At the HSE06 + spin-orbit coupling level, holes in half-Heusler LuNiSb shows a Seebeck coefficient at 900 K and a carrier concentration of 1e+18 cm⁻³ of 27 μV K⁻¹, a Seebeck coefficient at 900 K and a carrier concentration of 1e+19 cm⁻³ of 95 μV K⁻¹, a Seebeck coefficient at 900 K and a carrier concentration of 1e+20 cm⁻³ of 184 μV K⁻¹ and a Seebeck coefficient at 900 K and a carrier concentration of 1e+21 cm⁻³ of 67 μV K⁻¹.
At the r2SCAN + spin-orbit coupling level, holes in ZnBeTe2 (I-42d) shows a Seebeck coefficient at 900 K and a carrier concentration of 1e+18 cm⁻³ of 604 μV K⁻¹, a Seebeck coefficient at 900 K and a carrier concentration of 1e+19 cm⁻³ of 407 μV K⁻¹, a Seebeck coefficient at 900 K and a carrier concentration of 1e+20 cm⁻³ of 219 μV K⁻¹ and a Seebeck coefficient at 900 K and a carrier concentration of 1e+21 cm⁻³ of 85 μV K⁻¹.
At the r2SCAN + spin-orbit coupling level, holes in monoclinic Ba(SCN)$_2$ (C2/c) (remark: The holes are so heavy that they may hop rather than move in bands, which the calculation assumes) shows a Seebeck coefficient at 900 K and a carrier concentration of 1e+18 cm⁻³ of 862 μV K⁻¹, a Seebeck coefficient at 900 K and a carrier concentration of 1e+19 cm⁻³ of 664 μV K⁻¹, a Seebeck coefficient at 900 K and a carrier concentration of 1e+20 cm⁻³ of 465 μV K⁻¹ and a Seebeck coefficient at 900 K and a carrier concentration of 1e+21 cm⁻³ of 269 μV K⁻¹.
At the HSE06 + spin-orbit coupling level, electrons in rhombohedral SrTiO$_3$ (R-3c) shows a Seebeck coefficient at 900 K and a carrier concentration of 1e+18 cm⁻³ of -751 μV K⁻¹, a Seebeck coefficient at 900 K and a carrier concentration of 1e+19 cm⁻³ of -552 μV K⁻¹, a Seebeck coefficient at 900 K and a carrier concentration of 1e+20 cm⁻³ of -356 μV K⁻¹ and a Seebeck coefficient at 900 K and a carrier concentration of 1e+21 cm⁻³ of -169 μV K⁻¹.
At the HSE06 + spin-orbit coupling level, electrons in tetragonal LaAuSb$_2$ (P4/nmm) shows a Seebeck coefficient at 900 K and a carrier concentration of 1e+21 cm⁻³ of -13 μV K⁻¹.
According to r2SCAN + spin-orbit coupling, holes in orthorhombic Ag$_2$S (Cmcm) has a Seebeck coefficient at 900 K and a carrier concentration of 1e+18 cm⁻³ of 772 μV K⁻¹, a Seebeck coefficient at 900 K and a carrier concentration of 1e+19 cm⁻³ of 575 μV K⁻¹, a Seebeck coefficient at 900 K and a carrier concentration of 1e+20 cm⁻³ of 378 μV K⁻¹ and a Seebeck coefficient at 900 K and a carrier concentration of 1e+21 cm⁻³ of 191 μV K⁻¹.
According to r2SCAN + spin-orbit coupling, holes in trigonal Sr$_2$CaTe$_3$ (P-3m1) has a Seebeck coefficient at 900 K and a carrier concentration of 1e+18 cm⁻³ of 603 μV K⁻¹, a Seebeck coefficient at 900 K and a carrier concentration of 1e+19 cm⁻³ of 406 μV K⁻¹, a Seebeck coefficient at 900 K and a carrier concentration of 1e+20 cm⁻³ of 215 μV K⁻¹ and a Seebeck coefficient at 900 K and a carrier concentration of 1e+21 cm⁻³ of 66 μV K⁻¹.
At the HSE06 + spin-orbit coupling level, electrons in tetragonal Ba$_2$TeSe$_2$ (I4/mmm) shows a Seebeck coefficient at 900 K and a carrier concentration of 1e+18 cm⁻³ of -649 μV K⁻¹, a Seebeck coefficient at 900 K and a carrier concentration of 1e+19 cm⁻³ of -451 μV K⁻¹, a Seebeck coefficient at 900 K and a carrier concentration of 1e+20 cm⁻³ of -260 μV K⁻¹ and a Seebeck coefficient at 900 K and a carrier concentration of 1e+21 cm⁻³ of -111 μV K⁻¹.
At the HSE06 + spin-orbit coupling level, holes in triclinic ordered GeSe$_{0.75}$S$_{0.25}$ (P-1) shows a Seebeck coefficient at 900 K and a carrier concentration of 1e+18 cm⁻³ of 703 μV K⁻¹, a Seebeck coefficient at 900 K and a carrier concentration of 1e+19 cm⁻³ of 507 μV K⁻¹, a Seebeck coefficient at 900 K and a carrier concentration of 1e+20 cm⁻³ of 312 μV K⁻¹ and a Seebeck coefficient at 900 K and a carrier concentration of 1e+21 cm⁻³ of 135 μV K⁻¹.
According to r2SCAN + spin-orbit coupling, electrons in cubic K$_2$B$_{12}$H$_{12}$ (Fm-3) has a Seebeck coefficient at 900 K and a carrier concentration of 1e+18 cm⁻³ of -564 μV K⁻¹, a Seebeck coefficient at 900 K and a carrier concentration of 1e+19 cm⁻³ of -367 μV K⁻¹ and a Seebeck coefficient at 900 K and a carrier concentration of 1e+20 cm⁻³ of -181 μV K⁻¹.
According to r2SCAN + spin-orbit coupling, electrons in PtSnS4 (C2/m) has a Seebeck coefficient at 900 K and a carrier concentration of 1e+18 cm⁻³ of -771 μV K⁻¹, a Seebeck coefficient at 900 K and a carrier concentration of 1e+19 cm⁻³ of -578 μV K⁻¹, a Seebeck coefficient at 900 K and a carrier concentration of 1e+20 cm⁻³ of -380 μV K⁻¹ and a Seebeck coefficient at 900 K and a carrier concentration of 1e+21 cm⁻³ of -188 μV K⁻¹.
According to r2SCAN + spin-orbit coupling, holes in orthorhombic AgInSnS$_4$ (Imma) (remark: The undoped crystal's own electrons and holes change the coefficient by 10 μV/K or more up to 10¹⁹ per cm³ at 900 K, and the second set's often at heavier doping and lower temperature too. Those values hang on the gap, and on giving electrons and holes the same relaxation time. r2SCAN usually makes a gap too narrow. HSE06 gives these bands a gap of 1.45 eV) has a Seebeck coefficient at 900 K and a carrier concentration of 1e+18 cm⁻³ of 141 μV K⁻¹, a Seebeck coefficient at 900 K and a carrier concentration of 1e+19 cm⁻³ of 605 μV K⁻¹, a Seebeck coefficient at 900 K and a carrier concentration of 1e+20 cm⁻³ of 423 μV K⁻¹ and a Seebeck coefficient at 900 K and a carrier concentration of 1e+21 cm⁻³ of 229 μV K⁻¹.
At the r2SCAN + spin-orbit coupling level, holes in SrSnV2O8 (C2/c) shows a Seebeck coefficient at 900 K and a carrier concentration of 1e+18 cm⁻³ of 820 μV K⁻¹, a Seebeck coefficient at 900 K and a carrier concentration of 1e+19 cm⁻³ of 622 μV K⁻¹, a Seebeck coefficient at 900 K and a carrier concentration of 1e+20 cm⁻³ of 424 μV K⁻¹ and a Seebeck coefficient at 900 K and a carrier concentration of 1e+21 cm⁻³ of 227 μV K⁻¹.
According to r2SCAN + spin-orbit coupling, electrons in Na2Au (I4/mcm) (remark: The undoped crystal's own electrons and holes change the coefficient by 10 μV/K or more up to 10²¹ per cm³ at 300 K, up to 10²¹ at 600 K and up to 10²¹ at 900 K, and the second set's often at heavier doping and lower temperature too. Those values hang on the overlap, and on giving electrons and holes the same relaxation time. r2SCAN can close a real gap) has a Seebeck coefficient at 900 K and a carrier concentration of 1e+18 cm⁻³ of -5 μV K⁻¹, a Seebeck coefficient at 900 K and a carrier concentration of 1e+19 cm⁻³ of -5 μV K⁻¹, a Seebeck coefficient at 900 K and a carrier concentration of 1e+20 cm⁻³ of -5 μV K⁻¹ and a Seebeck coefficient at 900 K and a carrier concentration of 1e+21 cm⁻³ of -4 μV K⁻¹.
At the HSE06 + spin-orbit coupling level, holes in melilite-type La$_2$Be$_2$GeO$_7$ shows a Seebeck coefficient at 900 K and a carrier concentration of 1e+18 cm⁻³ of 752 μV K⁻¹, a Seebeck coefficient at 900 K and a carrier concentration of 1e+19 cm⁻³ of 554 μV K⁻¹, a Seebeck coefficient at 900 K and a carrier concentration of 1e+20 cm⁻³ of 356 μV K⁻¹ and a Seebeck coefficient at 900 K and a carrier concentration of 1e+21 cm⁻³ of 167 μV K⁻¹.
According to r2SCAN + spin-orbit coupling, electrons in AgGaTeSe (I212121) (remark: The undoped crystal's own electrons and holes change the coefficient by 10 μV/K or more up to 10¹⁸ per cm³ at 900 K, and the second set's often at heavier doping and lower temperature too. Those values hang on the gap, and on giving electrons and holes the same relaxation time. r2SCAN usually makes a gap too narrow. HSE06 gives these bands a gap of 1.18 eV) has a Seebeck coefficient at 900 K and a carrier concentration of 1e+18 cm⁻³ of -336 μV K⁻¹, a Seebeck coefficient at 900 K and a carrier concentration of 1e+19 cm⁻³ of -173 μV K⁻¹ and a Seebeck coefficient at 900 K and a carrier concentration of 1e+20 cm⁻³ of -77 μV K⁻¹.
According to r2SCAN + spin-orbit coupling, holes in orthorhombic Cu$_2$HgGeTe$_2$S$_2$ (Fmm2) (remark: The undoped crystal's own electrons and holes change the coefficient by 10 μV/K or more up to 10²⁰ per cm³ at 300 K, up to 10²⁰ at 600 K and up to 10²¹ at 900 K, and the second set's often at heavier doping and lower temperature too. Those values, of which some even have their sign reversed, hang on the overlap, and on giving electrons and holes the same relaxation time. r2SCAN can close a real gap. HSE06 gives these bands a gap of 0.40 eV) has a Seebeck coefficient at 900 K and a carrier concentration of 1e+18 cm⁻³ of -27 μV K⁻¹, a Seebeck coefficient at 900 K and a carrier concentration of 1e+19 cm⁻³ of -18 μV K⁻¹, a Seebeck coefficient at 900 K and a carrier concentration of 1e+20 cm⁻³ of 67 μV K⁻¹ and a Seebeck coefficient at 900 K and a carrier concentration of 1e+21 cm⁻³ of 147 μV K⁻¹.
At the r2SCAN + spin-orbit coupling level, holes in orthorhombic TiGeTe$_4$ (Cmc2$_1$) (remark: The undoped crystal's own electrons and holes change the coefficient by 10 μV/K or more up to 10¹⁸ per cm³ at 300 K, up to 10¹⁹ at 600 K and up to 10²⁰ at 900 K, and the second set's often at heavier doping and lower temperature too. Those values hang on the gap, and on giving electrons and holes the same relaxation time. r2SCAN usually makes a gap too narrow) shows a Seebeck coefficient at 900 K and a carrier concentration of 1e+18 cm⁻³ of 54 μV K⁻¹, a Seebeck coefficient at 900 K and a carrier concentration of 1e+19 cm⁻³ of 86 μV K⁻¹, a Seebeck coefficient at 900 K and a carrier concentration of 1e+20 cm⁻³ of 205 μV K⁻¹ and a Seebeck coefficient at 900 K and a carrier concentration of 1e+21 cm⁻³ of 102 μV K⁻¹.
At the HSE06 + spin-orbit coupling level, holes in orthorhombic ordered Sr$_{0.25}$Ca$_{0.75}$S (Cmmm) shows a Seebeck coefficient at 900 K and a carrier concentration of 1e+18 cm⁻³ of 706 μV K⁻¹, a Seebeck coefficient at 900 K and a carrier concentration of 1e+19 cm⁻³ of 508 μV K⁻¹, a Seebeck coefficient at 900 K and a carrier concentration of 1e+20 cm⁻³ of 315 μV K⁻¹ and a Seebeck coefficient at 900 K and a carrier concentration of 1e+21 cm⁻³ of 145 μV K⁻¹.
At the r2SCAN + spin-orbit coupling level, holes in triclinic SrGa$_2$(P$_2$O$_7$)$_2$ (P-1) shows a Seebeck coefficient at 900 K and a carrier concentration of 1e+18 cm⁻³ of 814 μV K⁻¹, a Seebeck coefficient at 900 K and a carrier concentration of 1e+19 cm⁻³ of 616 μV K⁻¹, a Seebeck coefficient at 900 K and a carrier concentration of 1e+20 cm⁻³ of 418 μV K⁻¹ and a Seebeck coefficient at 900 K and a carrier concentration of 1e+21 cm⁻³ of 221 μV K⁻¹.
According to r2SCAN + spin-orbit coupling, electrons in 2H-AgInO2 (P63/mmc) (remark: The undoped crystal's own electrons and holes change the coefficient by 10 μV/K or more up to 10¹⁹ per cm³ at 900 K, and the second set's often at heavier doping and lower temperature too. Those values hang on the gap, and on giving electrons and holes the same relaxation time. r2SCAN usually makes a gap too narrow. HSE06 gives these bands a gap of 1.64 eV) has a Seebeck coefficient at 900 K and a carrier concentration of 1e+18 cm⁻³ of -274 μV K⁻¹, a Seebeck coefficient at 900 K and a carrier concentration of 1e+19 cm⁻³ of -287 μV K⁻¹ and a Seebeck coefficient at 900 K and a carrier concentration of 1e+20 cm⁻³ of -129 μV K⁻¹.
According to r2SCAN + spin-orbit coupling, electrons in post-perovskite CaSnO$_3$ has a Seebeck coefficient at 900 K and a carrier concentration of 1e+18 cm⁻³ of -505 μV K⁻¹, a Seebeck coefficient at 900 K and a carrier concentration of 1e+19 cm⁻³ of -309 μV K⁻¹ and a Seebeck coefficient at 900 K and a carrier concentration of 1e+20 cm⁻³ of -134 μV K⁻¹.
According to HSE06 + spin-orbit coupling, electrons in tetragonal Ga$_2$AlSb$_3$ (I-4m2) has a Seebeck coefficient at 900 K and a carrier concentration of 1e+18 cm⁻³ of -597 μV K⁻¹, a Seebeck coefficient at 900 K and a carrier concentration of 1e+19 cm⁻³ of -408 μV K⁻¹, a Seebeck coefficient at 900 K and a carrier concentration of 1e+20 cm⁻³ of -220 μV K⁻¹ and a Seebeck coefficient at 900 K and a carrier concentration of 1e+21 cm⁻³ of -92 μV K⁻¹.
According to r2SCAN + spin-orbit coupling, electrons in monoclinic Nb$_2$PdS$_6$ (C2/m) (remark: The undoped crystal's own electrons and holes change the coefficient by 10 μV/K or more up to 10²¹ per cm³ at 300 K, up to 10²¹ at 600 K and up to 10²¹ at 900 K, and the second set's often at heavier doping and lower temperature too. Those values hang on the overlap, and on giving electrons and holes the same relaxation time. r2SCAN can close a real gap. HSE06 gives these bands a gap of 0.01 eV) has a Seebeck coefficient at 900 K and a carrier concentration of 1e+18 cm⁻³ of -20 μV K⁻¹, a Seebeck coefficient at 900 K and a carrier concentration of 1e+19 cm⁻³ of -21 μV K⁻¹, a Seebeck coefficient at 900 K and a carrier concentration of 1e+20 cm⁻³ of -22 μV K⁻¹ and a Seebeck coefficient at 900 K and a carrier concentration of 1e+21 cm⁻³ of -27 μV K⁻¹.